Calculated properties

| compound | space group | method | result |
|---|---|---|---|
| CsKSb2STe2Se | P1 | r²SCAN | unit cell volume 322.1 Å³; number of formula units Z 1 |
| BaIn2Te4 | Cccm | r²SCAN+rVV10 | cell volume V (Z = 4) 1057 Å³ |
| cubic trisilicon tetranitride | - | PW91 | volume of the conventional unit cell (56 atoms) 478.1 Å³ |
| Ba2LaTaO6 | C2/m | r²SCAN | volume of the unit cell 323.7 Å³; number of atoms in the cell 20 |
| Au8TaW | Cmmm | PET-MAD-S 1.6 (machine-learned potential) | unit cell volume (Z = 2) 348.6 Å³; volume per atom 17.43 Å³ |
| O6TiWYb | P4mm | LDA+U | volume of the unit cell (9 atoms) 111.0 Å³ |
| AsEuGd | I4/mmm | r²SCAN | conventional cell volume 332.2 Å³; number of formula units Z 4 |
| Hg4MgSe4Te | Imm2 | r²SCAN | conventional cell volume 603.4 Å³; number of formula units Z 2 |
| caesium peroxide | Immm | BLYP+D3 | conventional cell volume (8 atoms) 226.8 Å³ |
| VMoIrAu | Pmmm | PBEsol | unit cell volume 58.11 Å³; number of formula units Z 1; volume per atom 14.53 Å³ |
| CuIn3K2Se6 | C2/c | MS2 | unit cell volume 2824 Å³; number of formula units Z 8 |
| HfSn2Te6 | P-3m1 | HSE06+D3(BJ) | cell volume 265.4 Å³; number of atoms in the cell 9 |
| Ag6CdLi | P4/mmm | r²SCAN | cell volume V (8 atoms) 138.0 Å³; volume per atom 17.25 Å³ |
| titanium(III) nitride | Cm | AM05 | volume of the unit cell (8 atoms) 82.51 Å³; volume per atom 10.31 Å³ |
| AuCu3Ge4 | P2/m | PET-OMat-S (machine-learned potential) | volume of the conventional unit cell 136.2 Å³; number of formula units Z 1 |
| Au4Ga3 | Fmm2 | r²SCAN | cell volume V 488.1 Å³; number of formula units Z 4 |
| AuSi3Sr | I4mm | r²SCAN | unit cell volume 194.3 Å³; number of atoms in the cell 10 |
| MgAg2GeO4 | I-4 | vdW-DF-C09 | unit-cell volume 220.9 Å³; number of atoms in the cell 16 |
| NpO8Rb3Y3 | R-3m | r²SCAN | conventional cell volume (hexagonal axes, 45 atoms) 830.2 Å³ |
| IrSb2 | P21/c | r²SCAN | unit cell volume (Z = 4) 269.9 Å³; volume per atom 22.49 Å³ |
| bcc caesium | - | PET-OMAD-S (machine-learned potential) | cell volume (2 atoms) 218.2 Å³ |
| As4GeLiSi3 | C2/m | r²SCAN+rVV10 | conventional cell volume 820.1 Å³; number of atoms in the cell 36 |
| monoclinic InSe | C2/m | rev-vdW-DF2 | volume of the unit cell (8 atoms) 214.9 Å³ |
| Cu2NiV2O8 | P21/c | r²SCAN | cell volume (26 atoms) 281.3 Å³; volume per atom 10.82 Å³ |
| SiTa5 | R-3m | r²SCAN | unit cell volume (hexagonal axes) 318.1 Å³; number of atoms in the cell 18; volume per atom 17.67 Å³ |
| AcN4Na2Tc | Pmn21 | r²SCAN | cell volume 278.2 Å³; number of formula units Z 2 |
| ScZn6Zr | P-6m2 | r²SCAN+D3(BJ)-ATM | cell volume V 126.5 Å³; number of atoms in the cell 8; volume per atom 15.82 Å³ |
| CsCuC2 | P4/mmm | PET-OMat-S (machine-learned potential) | volume of the conventional unit cell (4 atoms) 115.3 Å³ |
| alpha-Bi2SeO5 | Aem2 | PET-OMat-S+D3(BJ) (machine-learned potential) | unit cell volume (64 atoms) 1028 Å³ |
| SnGe3S4 | Cmmm | PBE | volume of the conventional unit cell 338.9 Å³; number of formula units Z 2 |
| CaSn3Te4 | I4/mmm | r²SCAN+rVV10 | volume of the unit cell 511.4 Å³; number of formula units Z 2 |
| GeSSe3Zr | P1 | rev-vdW-DF2 | conventional cell volume 146.6 Å³; number of formula units Z 1 |